First-principles data

Calculations on magnesium nickel tantalum oxide (Mg2Ni2Ta2O9) (space group P-3c1) with PBE+U yield a total spin moment of 0.00 μB per formula unit.
With HSE06, we obtain for Sr2Zn3O5 (space group Immm) a total spin moment of 0.00 μB per formula unit.
Calculations on the Hf-Fe-Co compound Hf2FeCo6 (space group C2/m) with r²SCAN (remark: another spin order may be lower) yield a total spin moment of 10.77 μB per formula unit.
With r2SCAN+rVV10, we obtain for K2Te3 (space group Cmc21) a total spin moment of 0.00 μB per formula unit.
Calculations on the Fe-Ir compound Fe4Ir (space group I4/m) with r²SCAN yield a total spin moment of 12.01 μB per formula unit.
With r²SCAN, we obtain for Ag2CuF6 (space group P21/c) a total spin moment of 0.00 μB per formula unit.
With r2SCAN+rVV10, we obtain for manganese aluminum telluride (MnAl2Te4) (space group P-42m) a total spin moment of 0.00 μB per formula unit.
Calculations on the Fe-Ru-Ir compound FeRuIr (space group P3m1) with r²SCAN yield a total spin moment of 0.00 μB per formula unit.
With r²SCAN, we obtain for Hf8AgYCa2Ba4O24 (space group Pm) a total spin moment of 0.00 μB per formula unit.
Calculations on the Ti-Co-Rh-Al compound Ti3Co3RhAl (space group C222_1) with EV93 (remark: another spin order may be lower) yield a total spin moment of 2.89 μB per formula unit.
With HSE03, we obtain for titanium vanadium oxide (TiVO4) (space group I-4m2) a total spin moment of 1.00 μB per formula unit.
With GGA-PBEsol, we obtain for strontium zirconium ruthenium oxide (Sr2ZrRuO6) (space group P4/mmm) (remark: doubtful; another spin order may be lower) a total spin moment of 1.91 μB per formula unit.
With r²SCAN, we obtain for copper rhodium oxide (Cu2RhO3) (space group C2/m) (remark: the magnetic order is undecided) a total spin moment of 1.00 μB per formula unit.
Calculations on Li2SnN2 (space group P-3m1) with r²SCAN yield a total spin moment of 0.00 μB per formula unit.
Calculations on lithium iron selenide (LiFeSe2) (space group I-42d) with r2SCAN+rVV10 yield a total spin moment of 0.00 μB per formula unit.
Calculations on Ba15PbZr12Ti4O48 (space group R3m) with r2SCANh yield a total spin moment of 0.00 μB per formula unit.
Calculations on the Ho-Cd compound HoCd2 (space group P6/mmm) with r2SCAN+SOC (remark: other calculations of this phase find no net moment) yield a total spin moment of 3.95 μB per formula unit.
With HSE06, we obtain for Cs4B6Bi3Sb8 (space group F23) a total spin moment of 0.00 μB per formula unit.
Calculations on O'3-NiNaO2 with LAK yield a total spin moment of 1.0 μB per formula unit.
With r2SCAN+rVV10, we obtain for magnesium indium tin nitride (MgIn2SnN4) (space group Pmn2_1) a total spin moment of 0.00 μB per formula unit.
With GGA-PBE, we obtain for europium niobium molybdenum nitride (Eu2NbMoN4) (space group P2/m) a total spin moment of 12.47 μB per formula unit.
Calculations on the Ni-Ga compound NiGa5 (space group I4/mcm) with r²SCAN yield a total spin moment of 0.00 μB per formula unit.
Calculations on ZrGeSb (space group Pnma) with GGA-PBEsol yield a total spin moment of 0.00 μB per formula unit.
With r²SCAN, we obtain for Zr2HfMgY2Li2N7 (space group R3m) a total spin moment of 0.00 μB per formula unit.